Within r2SCAN+rVV10, against HSE06's band edges, a H interstitial in Li2PdH6 (Fm-3m) is found to have a depth of the hydrogen interstitial donor level below the conduction band edge of 0.41 eV, an acceptor energy level EA measured from the top of the valence band of 2.55 eV and a depth of the defect's deepest level from the nearer band edge of 0.41 eV.